{"compound": "Ga7As5Se2I2", "space_group": "Imm2, orthorhombic", "method": "r2SCAN+rVV10", "VB1–VB2 splitting at the VBM [eV]": 0.35, "smallest vertical gap to the next band up among states near the conduction band edge [eV]": 0.49, "minimum splitting between the top two valence bands near the VBM [eV]": 0.34, "average in-plane me* [m0]": 0.12}